DFT results

Q: What does r2SCAN + spin-orbit coupling give for K3NaO6S2 in #164?
A: The valence spin splitting is 0.00 meV, the valence spin splitting coefficient α is 0.00 eV Å, the conduction spin splitting is 0.00 meV and the conduction spin splitting coefficient α is 0.00 eV Å.